Computed values

* C$_{27}$H$_{18}$Br$_2$ (space group C2): r²SCAN+rVV10 44 component of the elastic stiffness tensor in Voigt notation 1.6 GPa, 55 component of the elastic stiffness tensor in Voigt notation 6.6 GPa, 66 component of the elastic stiffness tensor in Voigt notation 3.0 GPa, 15 component of the elastic stiffness tensor in Voigt notation -1.0 GPa, 25 component of the elastic stiffness tensor in Voigt notation 1.4 GPa, 35 component of the elastic stiffness tensor in Voigt notation 0.5 GPa
* InSSc$_2$ (space group R3m): r2SCAN meta-GGA 11 component of the elastic stiffness tensor in Voigt notation 135 GPa, 12 component of the elastic stiffness tensor in Voigt notation 40.0 GPa, 13 component of the elastic stiffness tensor in Voigt notation 55.2 GPa, 33 component of the elastic stiffness tensor in Voigt notation 149 GPa, 44 component of the elastic stiffness tensor in Voigt notation 52.3 GPa, 14 component of the elastic stiffness tensor in Voigt notation -5.5 GPa
* AlPd$_2$Pr (space group Pnma): r2SCAN meta-GGA 44 component of the elastic stiffness tensor in Voigt notation 36.2 GPa, 55 component of the elastic stiffness tensor in Voigt notation 45.2 GPa, 66 component of the elastic stiffness tensor in Voigt notation 32.1 GPa
* C10H20CaN2O8S2 (space group P-1): r²SCAN+rVV10 45 component of the elastic stiffness tensor in Voigt notation 13.0 GPa, 46 component of the elastic stiffness tensor in Voigt notation 1.1 GPa, 56 component of the elastic stiffness tensor in Voigt notation 0.2 GPa
* CdF$_6$Rh (space group R$\bar{3}$): r2SCAN meta-GGA 15 component of the elastic stiffness tensor in Voigt notation 5.5 GPa
* In3Te2Se2 (space group C2/m): r²SCAN+rVV10 46 component of the elastic stiffness tensor in Voigt notation 5.1 GPa
* Al$_4$SrZn$_2$ (space group Cmmm): r2SCAN meta-GGA 11 component of the elastic stiffness tensor in Voigt notation 81.9 GPa, 12 component of the elastic stiffness tensor in Voigt notation 60.1 GPa, 13 component of the elastic stiffness tensor in Voigt notation 56.0 GPa, 22 component of the elastic stiffness tensor in Voigt notation 104 GPa, 23 component of the elastic stiffness tensor in Voigt notation 44.8 GPa, 33 component of the elastic stiffness tensor in Voigt notation 91.1 GPa
* TiTeSe (space group P21/m): r²SCAN+rVV10 46 component of the elastic stiffness tensor in Voigt notation -4.5 GPa
* Sr6FeIr2O12 (space group C2/m): r²SCAN+U 46 component of the elastic stiffness tensor in Voigt notation 0.0 GPa
* Y3InS6 (space group Pnnm): r2SCAN meta-GGA 11 component of the elastic stiffness tensor in Voigt notation 125 GPa, 12 component of the elastic stiffness tensor in Voigt notation 69.3 GPa, 13 component of the elastic stiffness tensor in Voigt notation 48.7 GPa, 22 component of the elastic stiffness tensor in Voigt notation 148 GPa, 23 component of the elastic stiffness tensor in Voigt notation 51.1 GPa, 33 component of the elastic stiffness tensor in Voigt notation 157 GPa
* S$_3$Ti$_2$ (space group R$\bar{3}$c): r2SCAN meta-GGA 11 component of the elastic stiffness tensor in Voigt notation 164 GPa, 12 component of the elastic stiffness tensor in Voigt notation 52.5 GPa, 13 component of the elastic stiffness tensor in Voigt notation 77.4 GPa, 33 component of the elastic stiffness tensor in Voigt notation 186 GPa, 44 component of the elastic stiffness tensor in Voigt notation 77.2 GPa, 14 component of the elastic stiffness tensor in Voigt notation -8.1 GPa
* AuBe5-type HfNi$_5$: r2SCAN meta-GGA 11 component of the elastic stiffness tensor in Voigt notation 323 GPa, 12 component of the elastic stiffness tensor in Voigt notation 146 GPa, 44 component of the elastic stiffness tensor in Voigt notation 110 GPa
* CrO$_7$SbY$_2$ (space group Imma): r²SCAN+U 44 component of the elastic stiffness tensor in Voigt notation 110 GPa, 55 component of the elastic stiffness tensor in Voigt notation 109 GPa, 66 component of the elastic stiffness tensor in Voigt notation 115 GPa
* AlInP$_2$ (space group I$\bar{4}$2d): r2SCAN meta-GGA 11 component of the elastic stiffness tensor in Voigt notation 117 GPa, 12 component of the elastic stiffness tensor in Voigt notation 60.1 GPa, 13 component of the elastic stiffness tensor in Voigt notation 60.6 GPa, 33 component of the elastic stiffness tensor in Voigt notation 117 GPa, 44 component of the elastic stiffness tensor in Voigt notation 55.8 GPa, 66 component of the elastic stiffness tensor in Voigt notation 55.5 GPa
* In$_2$Y (space group Cmmm): r2SCAN meta-GGA 44 component of the elastic stiffness tensor in Voigt notation 47.1 GPa, 55 component of the elastic stiffness tensor in Voigt notation 46.0 GPa, 66 component of the elastic stiffness tensor in Voigt notation 42.6 GPa
* As$_4$Mn$_2$TiV (space group P2/m): r2SCAN meta-GGA 44 component of the elastic stiffness tensor in Voigt notation 47.3 GPa, 55 component of the elastic stiffness tensor in Voigt notation 84.6 GPa, 66 component of the elastic stiffness tensor in Voigt notation 89.8 GPa, 15 component of the elastic stiffness tensor in Voigt notation 0.8 GPa, 25 component of the elastic stiffness tensor in Voigt notation 1.0 GPa, 35 component of the elastic stiffness tensor in Voigt notation 2.0 GPa
* LiPr2(CN2)2F3 (space group C2/c): r2SCAN meta-GGA 44 component of the elastic stiffness tensor in Voigt notation 50.9 GPa, 55 component of the elastic stiffness tensor in Voigt notation 55.3 GPa, 66 component of the elastic stiffness tensor in Voigt notation 30.7 GPa, 15 component of the elastic stiffness tensor in Voigt notation 35.5 GPa, 25 component of the elastic stiffness tensor in Voigt notation 20.9 GPa, 35 component of the elastic stiffness tensor in Voigt notation 10.4 GPa
* MnRh5Ga4 (space group P4/mmm): r2SCAN meta-GGA 11 component of the elastic stiffness tensor in Voigt notation 317 GPa, 12 component of the elastic stiffness tensor in Voigt notation 151 GPa, 13 component of the elastic stiffness tensor in Voigt notation 144 GPa, 33 component of the elastic stiffness tensor in Voigt notation 315 GPa, 44 component of the elastic stiffness tensor in Voigt notation 91.3 GPa, 66 component of the elastic stiffness tensor in Voigt notation 98.0 GPa
* Fe$_{11}$SiY (space group C2/m): r2SCAN meta-GGA 11 component of the elastic stiffness tensor in Voigt notation 240 GPa, 12 component of the elastic stiffness tensor in Voigt notation 93.0 GPa, 13 component of the elastic stiffness tensor in Voigt notation 82.4 GPa, 22 component of the elastic stiffness tensor in Voigt notation 227 GPa, 23 component of the elastic stiffness tensor in Voigt notation 107 GPa, 33 component of the elastic stiffness tensor in Voigt notation 176 GPa
* CrP$_2$ (space group C2/m): r2SCAN meta-GGA 11 component of the elastic stiffness tensor in Voigt notation 416 GPa, 12 component of the elastic stiffness tensor in Voigt notation 63.7 GPa, 13 component of the elastic stiffness tensor in Voigt notation 97.0 GPa, 22 component of the elastic stiffness tensor in Voigt notation 322 GPa, 23 component of the elastic stiffness tensor in Voigt notation 93.1 GPa, 33 component of the elastic stiffness tensor in Voigt notation 375 GPa
* Bi3AsSe3 (space group P21/m): r²SCAN+rVV10 46 component of the elastic stiffness tensor in Voigt notation 5.5 GPa
* As$_3$SSc$_8$Te$_4$ (space group R$\bar{3}$m): r2SCAN meta-GGA 11 component of the elastic stiffness tensor in Voigt notation 145 GPa, 12 component of the elastic stiffness tensor in Voigt notation 39.1 GPa, 13 component of the elastic stiffness tensor in Voigt notation 51.5 GPa, 33 component of the elastic stiffness tensor in Voigt notation 136 GPa, 44 component of the elastic stiffness tensor in Voigt notation 62.2 GPa, 14 component of the elastic stiffness tensor in Voigt notation -17.1 GPa
* TiZn$_6$Zr$_2$ (space group P6/mmm): r2SCAN meta-GGA 11 component of the elastic stiffness tensor in Voigt notation 225 GPa, 12 component of the elastic stiffness tensor in Voigt notation 55.0 GPa, 13 component of the elastic stiffness tensor in Voigt notation 75.7 GPa, 33 component of the elastic stiffness tensor in Voigt notation 147 GPa, 44 component of the elastic stiffness tensor in Voigt notation 72.6 GPa
* AgLaSeSrTe$_2$ (space group Cmcm): r²SCAN+rVV10 11 component of the elastic stiffness tensor in Voigt notation 80.4 GPa, 12 component of the elastic stiffness tensor in Voigt notation 31.7 GPa, 13 component of the elastic stiffness tensor in Voigt notation 25.4 GPa, 22 component of the elastic stiffness tensor in Voigt notation 68.3 GPa, 23 component of the elastic stiffness tensor in Voigt notation 29.1 GPa, 33 component of the elastic stiffness tensor in Voigt notation 76.5 GPa